First-principles data

When ZnRh7 in Fm-3m is calculated with PET-MAD-S 1.6 (machine-learned potential) (remark: without LO-TO splitting), the ω_max(Γ) is 256 cm-1.
When ZnCoSi in P21/m, #11 (constrained to the CoAlSi lattice) is calculated with r2SCAN (remark: without LO-TO splitting), the ω_max(Γ) is 448 cm-1.
We ran r²SCAN+rVV10 on BaAl2Te4 in P4/nbm (remark: without LO-TO splitting) and found that its ω_max(Γ) is 365 cm-1.
We ran r2SCAN on AuBiOTe in Cmme (at 3 GPa) (remark: without LO-TO splitting) and found that its ω_max(Γ) is 383 cm-1.
When W2MoNaSe3 in P21/m, #11 is calculated with SevenNet-0 (machine-learned potential) (remark: without LO-TO splitting), the ω_max(Γ) is 224 cm-1.
When hcp calcium is calculated with LDA (remark: without LO-TO splitting), the ω_max(Γ) is 158 cm-1.
We ran LDA on ordered Sn0.5Ge0.5O in P4mm, #99 (-3% (001) biaxial strain) (remark: without LO-TO splitting) and found that its ω_max(Γ) is 544 cm-1.
We ran r2SCAN on potassium cuprate(III) in Cmcm, #63 (remark: without LO-TO splitting) and found that its ω_max(Γ) is 685 cm-1.
When Ga4YN5 in I4/m, #87 (constrained to the ScGa4N5 lattice) is calculated with PBEsol (remark: without LO-TO splitting), the ω_max(Γ) is 710 cm-1.
When ordered Ta2Al0.5Ga0.5 in Cmmm, #65 is calculated with PET-OMat-S (machine-learned potential) (remark: without LO-TO splitting), the ω_max(Γ) is 312 cm-1.
We ran r²SCAN+U on fresnoite-type V3Rb2O8 (remark: without LO-TO splitting) and found that its ω_max(Γ) is 1012 cm-1.
When famatinite-type Cu3AsSe4 is calculated with r2SCAN (remark: without LO-TO splitting), the ω_max(Γ) is 228 cm-1.